At the r2SCAN level, a Cu$_5$AuSn$_2$(101) slab (space group Pmm2) shows an E$_{surf}$ of 0.98 J m⁻².

At the r2SCAN level, a NaLaRh$_2$O$_6$(111) slab (space group Pmn2$_1$) shows an E$_{surf}$ of 1.35 J m⁻².

At the r2SCAN level, an YPS$_4$(213) slab (space group I4$_1$/acd) (terminated by S (out of PS), with 2 S (out of Y$_2$S$_2$), S, 2 S, 2 Y (out of Y$_2$S$_2$), P (out of PS) and P$_3$S$_3$ beneath) shows an E$_{surf}$ of 0.27 J m⁻².

At the MACE-MPA-0 (machine-learned potential) level, a LaBiO$_4$(001) slab (space group C2/c) (10.3 Å thick) shows an E$_{surf}$ of 0.79 J m⁻².